formula & symmetry & functional & hole Fröhlich coupling constant & electron Fröhlich coupling constant \\
\hline
CuAu-ordered In₀.₅Ga₀.₅P & - & r2SCAN meta-GGA & 0.24 & 0.13 \\
ordered Ga₀.₂₅Al₀.₇₅Sb & P4̄3m, No. 215 & r2SCAN meta-GGA & 0.11 & 0.063 \\
BeTe & F4̄3m, No. 216 & r2SCAN meta-GGA & 0.23 & 0.22 \\
PbSbO₂I & Cmcm, No. 63 & r2SCAN meta-GGA & 3.0 & 1.7 \\